Calculated properties

compound; space group; functional; magnitude of the Sc quadrupole coupling constant [MHz]; highest pure quadrupole resonance frequency of scandium [MHz]; electric field gradient Vzz at Bi [×10²¹ V/m²]; bismuth electric field gradient (EFG) asymmetry parameter; magnitude of the Bi quadrupole coupling constant [MHz]; highest pure quadrupole resonance frequency of bismuth [MHz]
CaScBi2; R-3m; r²SCAN+rVV10; 0.562; 0.121; -6.58; 0.00; 67.1; 11.2